Cu2SiSe3 (Imm2) by r²SCAN → E_hull 27 meV per atom, cohesive energy 3.69 eV/atom, D(E_F) 0.05 per eV per atom, band value of the electronic specific heat coefficient 0.78 mJ/(mol K²), calculated density 5.24 g/cm^3; vs measured: Cu2SiSe3 (β, monoclinic, Cc): density = 5.15 g/cm³
TiV2Mn3 (P4/mmm), constrained to the TiNb2Mn3 lattice by PBEsol+DMFT → Sommerfeld constant 18.744 mJ/(mol K²)